DFT results

## Ti2GaC(0001) (P6_3/mmc) grown on Zn3P2(100) (P4_2/nmc)
r2SCAN+rVV10 results
minimum distance across the interface d_min: 2.47 angstrom
dipole potential step across the interface: 0.02 eV

## WP2(010) (Cmc2_1) grown on Nb2O5(001) (C2/c)
r2SCAN+rVV10 results
minimum distance across the interface d_min: 1.58 angstrom
dipole potential step across the interface: -0.0662 eV

## Ag2F(01-11) (P-3m1) grown on RbNdS2(10-14) (R-3m)
r2SCAN+rVV10 results
minimum distance across the interface d_min: 2.31 angstrom
dipole potential step across the interface: 1.08 eV

## Zn2SnO4(001) (Imma) [spinel (100)] grown on CdSnAs2(100) (I-42d)
r2SCAN+rVV10 results
minimum distance across the interface d_min: 1.86 angstrom

## Fm-3m Cu(100) on Pm-3m SrTiO3(100)
r2SCAN+rVV10 results
minimum distance across the interface d_min: 2.05 angstrom
dipole potential step across the interface: 0.60 eV

## Fd-3m SrPd2(100) on I41/amd TiO2(112)
r2SCAN+rVV10 results
minimum distance across the interface d_min: 2.22 angstrom
dipole potential step across the interface: -2.88 eV

## Rh(100) (Fm-3m) grown on SrSnO3(010) (Pnma)
r2SCAN+rVV10 results
minimum distance across the interface d_min: 2.12 angstrom
dipole potential step across the interface: 0.62 eV

## Pm-3m FeNi3(111) on P41212 TeO2(101)
r2SCAN+rVV10 results
minimum distance across the interface d_min: 1.84 angstrom
dipole potential step across the interface: -0.04 eV

## TaNi2(112) (I4/mmm) grown on BeO2H2(001) (P2_12_12_1)
r2SCAN+rVV10 results
minimum distance across the interface d_min: 2.11 angstrom
dipole potential step across the interface: 0.35 eV

## P-4m2 AlGaAs2(001) [zincblende (100)] on F-43m BeTe(100), fit 2
r2SCAN+rVV10 results
closest atomic contact across the interface: 2.25 angstrom

## PbI2(0001) (P6_3mc) grown on Si(111) (Fd-3m)
r2SCAN+rVV10 results
minimum distance across the interface d_min: 2.80 angstrom

## TiIr3(100) (Pm-3m) grown on NbAs(001) (I4_1md)
r2SCAN+rVV10 results
minimum distance across the interface d_min: 2.42 angstrom